Calculated properties

* CaAu₈Sn₃ (R3m): r2SCAN color coordinate L* 83, CIE 1976 a* coordinate 0.00, b* coordinate in CIELAB colour space 5, metric chroma C*ab 5
* RhIrAsO₆ (P3̄1c): HSE06 maximum absolute local magnetic moment on Ir (atomic-sphere integration) 0.48 Bohr magnetons
* MgNb₄VO₁₂ (P1): r2SCAN+U logarithmic volume derivative of the magnetic moment 0.23, bulk modulus B 115 GPa
* NbRu3Al2 (P4/mmm): r2SCAN R at λ = 450 nm 50 %, R at λ = 550 nm 53 %, R at λ = 633 nm 51 %, R at λ = 650 nm 50 %
* (103)-oriented Ca₂Sb surface (I4/mmm), terminated by half a plane of Ca, with Ca and Sb beneath: r2SCAN+rVV10 outward shift δz of outer Ca atoms with respect to mid-slab -0.02 Å
* Mn3Al4 (Immm), (100) surface: r2SCAN surface energy per unit area 1.24 J m⁻²
* BiIrO₄ (C2/c): HSE06 effective mass of holes mh along the highest-mass direction 2.3 m_e, hole DOS mass mdh 1.6 m_e, valence band effective density of states Nv at 300 K 5.1e+19 cm^-3
* LaMgSn₂ (I4̄2m): r2SCAN + spin-orbit coupling (remark: The undoped crystal's own electrons and holes change the coefficient by 10 μV/K or more up to 10²¹ per cm³ at 300 K, up to 10²¹ at 600 K and up to 10²¹ at 900 K, and the second set's often at heavier doping and lower temperature too. Those values hang on the overlap, and on giving electrons and holes the same relaxation time. r2SCAN can close a real gap. HSE06 gives these bands no gap) ratio of electrical conductivity to relaxation time at 300 K without doping 56 ×10¹⁸ per Ω m s, ratio of electrical conductivity to relaxation time at 600 K without doping 58 ×10¹⁸ per Ω m s, ratio of electrical conductivity to relaxation time at 900 K without doping 61 ×10¹⁸ per Ω m s
* C2H8Cl3CuN (P-1): HSE06 maximum absolute local magnetic moment on Cu (atomic-sphere integration) 0.66 Bohr magnetons, maximum absolute local magnetic moment on Cl (atomic-sphere integration) 0.14 Bohr magnetons
* (111)-oriented titanium dioxide-II surface, on: cation: r2SCAN+U CO adsorption energy at a metal or metalloid cation site -0.57 eV
* Mg₂ZnS₃ (Cc): PBEsol minimum optical phonon frequency ω_min at the Γ point (imaginary modes negative) 72.65 1/cm
* YCu₂Sn₂ (P2₁/m): r2SCAN density of states at the Fermi level with spin-orbit coupling 0.29 per eV per atom
* KCaAl2F9 (C2221), (001) surface: r2SCAN (remark: perhaps lowered by a distortion) surface energy per unit area 0.64 J m⁻²
* magnesium germanium phosphide (MgGeP₂) (P4̄m2): r2SCAN 298 K rms displacement ⟨u_c²⟩^(1/2) of magnesium atoms 0.097 Å, rms displacement of Mg perpendicular to c at 298 K 0.107 Å, 298 K rms displacement ⟨u_c²⟩^(1/2) of germanium atoms 0.089 Å, rms displacement of Ge perpendicular to c at 298 K 0.087 Å, 298 K rms displacement ⟨u_c²⟩^(1/2) of phosphorus atoms 0.087 Å, rms displacement of P perpendicular to c at 298 K 0.094 Å
* Ga2SeS2 (Imm2), holes: HSE06 + spin-orbit coupling maximum power factor per unit relaxation time (PF/τ) at 300 K 11 ×10¹⁰ W/(m K² s), maximum power factor per unit relaxation time (PF/τ) at 600 K 32 ×10¹⁰ W/(m K² s), maximum power factor per unit relaxation time (PF/τ) at 900 K 48 ×10¹⁰ W/(m K² s)
* MgCdHgZnSe₄ (Pm): MACE-MPA-0 (machine-learned potential) minimum optical phonon frequency ω_min at the Γ point (imaginary modes negative) 27.79 1/cm